compound; space group; case; method; remark; result
Sr2Pd4As3P; P-4m2; -; r2SCAN meta-GGA; -; "plasma frequency 3.90 eV; rms Fermi velocity 4.79 ×10⁵ m/s; resistivity times mean free path 18.0 ×10⁻¹⁶ Ω m²; lowest plasma frequency 2.20 eV; highest plasma frequency 4.52 eV; resistivity times mean free path along best axis 13.7 ×10⁻¹⁶ Ω m²"
PdFe7; Pmmm; -; rVV10; -; lowest optical phonon at the zone centre (negative if imaginary) 82.15 cm⁻¹
IrLaSi; P63/mmc; -; r2SCAN meta-GGA; -; "mean Bader basin volume (La) 21.4 Å³; mean Bader basin volume (Ir) 28.4 Å³; mean Bader basin volume (Si) 15.8 Å³"
zinc-blende BeS; F-43m; -1% biaxial strain in the (001) plane; TPSS; -; mean electron effective mass 0.36 m_e
C4H9NaO7; P-1; -; r²SCAN+rVV10; -; "energy above hull 103 meV/atom; cohesive energy 4.45 eV/atom; density 1.68 g/cm³"
V5Ga2C3; R-3m; -; r2SCAN meta-GGA; -; computed band gap 0.00 eV
Mo2YSi2C; P4/mmm; -; SevenNet-l3i5 (machine-learned potential); -; lowest optical phonon at the zone centre (negative if imaginary) 95.85 cm⁻¹
CdCu2SiS4; I-42m; at a temperature of 300 K; r2SCAN meta-GGA; -; "lattice thermal conductivity (a) 4.8 W/(m K); lattice thermal conductivity (b) 4.8 W/(m K); lattice thermal conductivity (c) 3.4 W/(m K)"
InPtSr2O6; P21/c; -; r2SCAN meta-GGA; -; "resistivity times mean free path along worst axis 64.5 ×10⁻¹⁶ Ω m²; spin polarisation of current -91 %"
K6Si2O7; P21/c; interstitial hydrogen (H_{i}), in the growth regime where the defect forms most readily; r²SCAN with HSE06 band edges; -; formation energy with Fermi level in mid gap 1.32 eV
PtNaH3; Cmcm; -; r2SCAN meta-GGA; -; net magnetic moment 0.00 μB/atom
Ag2RuO2F4; C2/m; -2% equibiaxial strain in (010); TPSSh; -; computed band gap 1.59 eV
(0 1 0) Sn2RhCa surface; Cmcm; -; r2SCAN meta-GGA; -; surface energy 0.71 J/m2
Rb2OsO2F4; C2/m; -; HSE06 hybrid DFT; -; "computed least direct gap 3.19 eV; computed band gap with spin-orbit coupling 3.18 eV; computed least direct gap with spin-orbit coupling 3.18 eV"
ordered GeSe0.5Te0.5; R3m; -; HSE06 hybrid DFT; -; computed band gap 0.53 eV
Pt2Mo; Immm; -; r2SCAN meta-GGA; -; "plasma frequency 6.00 eV; rms Fermi velocity 5.91 ×10⁵ m/s; resistivity times mean free path 8.55 ×10⁻¹⁶ Ω m²; lowest plasma frequency 4.36 eV; highest plasma frequency 7.92 eV; resistivity times mean free path along best axis 5.18 ×10⁻¹⁶ Ω m²"
FeTi3(PO4)6; R3; -; r²SCAN+U; -; "energy above hull 90 meV/atom; density 2.77 g/cm³"
(01-18) AlAgSe2 surface; R-3m; Se termination above AgAl, from the bulk band edges; r2SCAN meta-GGA; -; surface electron affinity 4.93 eV
In3Pt7; C2/m; under uniaxial strain of +0.8% in the [010] direction; r2SCAN meta-GGA; -; "longest distance from In to its first shell of neighbours 3.128 Å; mean transverse strain -0.319 %"
L21 GaMnIr2; -; -; r2SCAN meta-GGA; -; "unscreened plasma energy of free electrons 4.50 eV; lowest plasmon 20.43 eV; sunlight absorbed by an opaque piece 48 %; daylight through a 10 nm film 23 %; mean interband ε2 from 800 to 2500 nm 20"
PdIrZr2; Amm2; -; r2SCAN meta-GGA; -; "elastic constant (C11) 256 GPa; elastic constant (C12) 163 GPa; elastic constant (C13) 150 GPa; elastic constant (C22) 168 GPa; elastic constant (C23) 128 GPa; elastic constant (C33) 259 GPa"
ZnLa2BaO5; I4/mcm; nitrogen at the oxygen position (NO), at fractional coordinates (0.15, 0.65, 0.37), position 16l; r²SCAN with HSE06 band edges; further charges may be stable; "unpaired electrons (charge +3) 2; unpaired electrons (charge +2) 1; unpaired electrons (charge 0) 1; unpaired electrons (charge -1) 0.00"
TaHfInO6; P-31c; at a temperature of 300 K; r2SCAN meta-GGA; -; "lattice thermal conductivity 8.1 W/(m K); isotopically pure lattice thermal conductivity 8.1 W/(m K); lattice thermal conductivity in 100 nm grains 4.6 W/(m K); lattice thermal diffusivity 3.2 mm²/s; isochoric heat capacity 2.56 MJ/(m³ K); heat capacity weighted anharmonic linewidth percent of frequency 2.0"
Pm-3m CsPbF3(110)/Pnma Sb2Se3(100) interface; -; -; r²SCAN+rVV10; -; "work of separation 0.255 J/m²; shortest distance across 2.48 Å; interface dipole -0.0971 eV"
FeSrBaSbO6; F-43m; -; r2SCAN meta-GGA; -; largest spin moment on one atom 4.116 μB
PdKCsS2; Imm2; -; r²SCAN+rVV10; -; mean electron effective mass 1.20 m_e
SnNi4La2As3; P-4m2; -; r2SCAN meta-GGA; -; "colour CIELAB (L*) 73; colour CIELAB (a*) 0.00; colour CIELAB (b*) 4; colour CIELAB (C*) 4"
Lu2OS2; P21/c; at 2.5 GPa; HSE06 hybrid DFT; -; computed band gap 3.76 eV
Pt4Tm3; R-3; -; r2SCAN meta-GGA; -; "mean Bader basin volume (Tm) 13.8 Å³; mean Bader basin volume (Pt) 23.8 Å³"
PdCa3As2; Pnma; -; r²SCAN shifted to the HSE06 gap; -; "computed onset above band gap 0.02 eV; onset of direct absorption at 10 per μm 1.68 eV; direct absorption at 589 nm 27 per μm; efficiency of an ideal solar cell 0.5 μm thick by direct absorption 21.9 %"
CuAsS2; R-3; -; r2SCAN meta-GGA; -; "electrons per atom (filled shells, Cu 3d) 9.7; band centre from the valence band top (filled shells, Cu 3d) -1.97 eV; electrons per atom (filled shells, As 4s) 1.8; band centre from the valence band top (filled shells, As 4s) -10.99 eV; electrons per atom (filled shells, As 4p) 2.8; electrons per atom (filled shells, S 3p) 4.6"
AlAuLiCa; Cmc21; -; HSE06 hybrid DFT; -; density of states within about 0.2 eV of the Fermi level 0.344 states/eV per atom